DFT results

[r2SCAN+rVV10] C14H8AgN3O3 in P-1: mean Bader charge (Ag) = 0.66 e, mean Bader charge (C) = 0.13 e, mean Bader charge (O) = -0.58 e, mean Bader charge (N) = -0.55 e
[HSE06] TlLuTe2 in #166: electronic permittivity = 8.71, refractive index = 2.95, birefringence = 0.136, reflectance below the gap = 0.244, electronic polarisability = 22.7 Å³ per formula unit
[PBEsol] ordered K0.5Li0.5TaO3 in #25: lowest optical phonon at the zone centre (negative if imaginary) = 75.81 cm⁻¹, mean electronic relative permittivity = 4.992, mean lattice thermal conductivity at 300 K = 9.362 W/(m K), mean lattice thermal conductivity at 300 K with a single isotope of each element = 9.397 W/(m K), long-wavelength refractive index (mean over directions) = 2.234
[r2SCAN+rVV10 with HSE06 band edges] cubic RbH(100)/kesterite Cu2ZnGeTe4(001) heterojunction: valence offset (film less substrate) = -1.14 eV, conduction offset (film less substrate) = 2.37 eV
[r2SCAN] Au8GaGe2 in P2/m: permittivity at 633 nm (ε1) = -19, permittivity at 633 nm (ε2) = 17
[PBEsol] Ti2Ge in I4/mmm: formation energy = -0.6 eV per atom
[LDA] filled skutterudite YRu4P12: calculated band gap = 0.0 eV; vs observed: band gap 0 eV (filled skutterudite, a metal, no gap)
[PBEsol+D3(BJ)] ordered Mg0.5Hg0.5Se0.75S0.25 in #6 (remark: doubtful: it includes the strain energy of another functional's geometry): energy of mixing from MgHgSe2 and MgHgS2 in the Pmn21 structure = 14.49 meV/atom
[PET-OMat-S (machine-learned potential)] InGaZnO4 in R3m, -3% uniaxial strain along [11-20]: volume = 12 Å³ per atom
[r2SCAN] SrLa2O4 in #62, at 300 kelvin: median speed (heat carriers along the worst direction) = 1.7 km/s, median lifetime (heat carriers along the worst direction) = 7.0 ps
[r2SCAN+rVV10] K2Pd2USe4 in #12, at 300 kelvin (remark: metallic, and in good metals electrons carry most of the heat; the lattice part leaves out scattering by electrons, so may be too high): lattice thermal conductivity = 1.2 W/(m K), isotopically pure lattice thermal conductivity = 1.3 W/(m K), lattice thermal conductivity in 100 nm grains = 0.92 W/(m K), lattice thermal diffusivity = 0.77 mm²/s, isochoric heat capacity = 1.62 MJ/(m³ K), heat capacity weighted anharmonic linewidth percent of frequency = 3.5
[r2SCAN] ZrNbGa in #129 (remark: elastically unstable): density = 7.42 g/cm³
[r2SCAN+SOC] ordered Rb0.5Li0.5PbCl3 in #146: valence spin splitting = 4 meV, valence spin splitting coefficient α = 0.14 eV Å, conduction spin splitting = 300 meV, conduction spin splitting coefficient α = 1.3 eV Å
[GAM] (100)-oriented ScTiTaO6 surface in #102, 4.7 Å slab: surface ionization energy = 7.7 eV
[HSE06] Sc4C3 in #220: calculated band gap = 1.0 eV
[HSE06] Ga4Al2O7 in #36: magnetic moment = 0.0 μB per atom